Calculated properties

r2SCAN+rVV10 predicts that PtP2O6F2 [P-3] (at 300 K) has an a-axis lattice thermal conductivity of 10 W/mK, a LTC along the b-axis of 10 W/mK and a c-axis phonon thermal conductivity k$_{ph}$ of 1.6 W/mK.

r²SCAN predicts that Cs$_{2}$O$_{6}$PuSr$_{2}$ [C2/m, monoclinic] has a mean atomic volume of 21.3 Å³ per atom.

r2SCAN+rVV10 shifted to the HSE06 gap gives AgCaISe [R-3m, rhombohedral] a theoretical absorption onset energy minus bandgap of 0.07 eV, a photon energy hν at the 10 per micron onset of direct absorption of 3.78 eV, a 589 nm absorption coefficient due to k-conserving transitions of 0.00 per μm and a theoretical maximum power conversion efficiency of a 0.5 μm thick solar cell from direct absorption of 10.8 %.

r²SCAN predicts that BiC$_{2}$Nb$_{4}$S [P-6m2, hexagonal] has an ε$_{1}$ at 633 nm of -8.5 and an imaginary part of the dielectric constant at a wavelength of 633 nm of 21.

r2SCAN+D3(BJ)-ATM predicts that a neutral Ar interstitial in NbVI6 [P-31m] (24-atom cell, from the pure elements) has an E$_{form}$ of 1.60 eV.

r2SCAN with HSE06 band edges gives V on GaN(10-10) (remark: this method failed its lab check) an electron barrier height of 0.88 eV and a hole barrier height of 2.28 eV.

GGA-PBEsol gives LiO$_{6}$RuY$_{2}$ [C2/m, monoclinic] (under 20 GPa) a maximum spin magnetic moment on a single atom of 1.836 μB.

r2SCAN+rVV10 predicts that CsLi$_{2}$Sb [Pmmn, orthorhombic] has an electron effective mass m$_{e}$* along the b direction of 0.25 m₀, an electron effective mass m$_{e}$* along the c direction of 0.29 m₀ and an electron effective mass m$_{e}$* along the a direction of 0.45 m₀.

HSE predicts that Be at the B position neighboring Be at the B position (Be$_{\mathrm{B}}$–Be$_{\mathrm{B}}$) in c-BN has a trap level E$_{t}$ − E$_{v}$ (-/2-) of 1.36 eV and a trap depth E$_{c}$ − E$_{t}$ (-/2-) of 4.44 eV.

r2SCAN+U predicts that Ba$_{3}$MnO$_{9}$Ru$_{2}$ [P-3m1, trigonal] has a conduction-band effective mass parallel to the ab plane of 4.5 m₀.

GAM predicts that Br$_{6}$Li$_{2}$SbTl [R-3, rhombohedral] (remark: without LO-TO splitting) has a highest-frequency Γ mode without LO–TO splitting of 224 cm⁻¹.

r2SCAN+rVV10 with HSE06 band edges gives a Nb-site vacancy (V$_{\mathrm{Nb}}$) in Nb$_{2}$PS$_{10}$ [P2$_{1}$2$_{1}$2, orthorhombic] (4c site (0.21, 0.75, 0.43)) (remark: further charges may be stable) a zero-phonon line energy E$_{ZPL}$ for capture of an electron by the defect with charge 0 of 1.60 eV, an E$_{rel}$ (e⁻ capture at q = 0) of 0.63 eV, an average phonon energy ⟨ħω⟩ for electron trapping at a defect of charge 0 of 15 meV, a lower-bound Huang-Rhys factor for capture of an electron by the defect with charge 0 of 41.0, a classical ΔE$_{b}$ for nonradiative electron capture at charge 0 of 0.37 eV and a luminescence band maximum for radiative capture of an electron by the defect with charge 0 of 0.96 eV.

r²SCAN gives GaO$_{3}$Y [R-3c, rhombohedral] a distance to the convex hull of 92 meV/atom, a cohesive energy E$_{c}$ of 6.03 eV atom⁻¹ and a mass per unit volume of 6.26 g cm⁻³.

r²SCAN gives ZrNb2Al4 [I4/mmm] a λ$_{ep}$⟨(ħω)²⟩ in r²SCAN, including any correction for spin–orbit coupling of 73 meV² and a logarithmic average phonon frequency ω$_{log}$ in r2SCAN, including any spin-orbit correction of 20.8 meV.

r²SCAN gives MnNp$_{3}$S$_{6}$ [Cmc2$_{1}$, orthorhombic] a mean atomic volume of 23.9 Å³ per atom.

r2SCAN+rVV10 gives the (010) surface of Ba2LaInSe5 [Cmc21] a surface ionisation energy of 5.58 eV.

r²SCAN gives In$_{2}$O$_{11}$Ta$_{4}$ (10-14) [R-3c, rhombohedral] a surface formation energy of 0.76 J/m².

r²SCAN predicts that Cd$_{8}$SeTe$_{7}$ [F-43m, cubic] has a theoretical E$_{P}$ at the smallest direct gap of 8.54 eV.

LDA predicts that F$_{6}$NaOs [R-3m, rhombohedral] has a mean atomic volume of 12.2 Å³ per atom.

r²SCAN gives Na3VOS3 [Pnma] a frequency of the strongest IR mode of 890 cm⁻¹, an I$_{IR}$ of the strongest band of 530 km/mol, a total IR intensity of 2323 km/mol and a highest polar LO phonon frequency of 918 cm⁻¹.

r²SCAN predicts that Al$_{3}$Co$_{3}$Si [R-3m, rhombohedral] has a magnetisation μ$_{0M}$ of 0.19 T and a spin polarization P at the Fermi energy of 20 %.

r²SCAN predicts that In$_{2}$S$_{6}$Ti$_{3}$ [P-1, triclinic] has a ρλ along the worst axis of 300 ×10⁻¹⁶ Ω m².

HSE06 + SOC gives electron carriers in Ca$_{4}$P$_{2}$Te [I-42d, tetragonal] a peak thermoelectric power factor per relaxation time at 300 K of 26 ×10¹⁰ W/(m K² s), a peak thermoelectric power factor per relaxation time at 600 K of 49 ×10¹⁰ W/(m K² s) and a peak thermoelectric power factor per relaxation time at 900 K of 61 ×10¹⁰ W/(m K² s).

r2SCAN+U gives MnO$_{2}$Zn [I-42d, tetragonal] a Bader volume averaged over Zn sites of 10.6 Å3, a Bader volume averaged over Mn sites of 11.8 Å3 and a Bader volume averaged over O sites of 13.8 Å3.